## Cr3NiSb4 in P-3m1
r2SCAN + SOC results
m_orb(Ni) for M ∥ a: 0.037 μ_B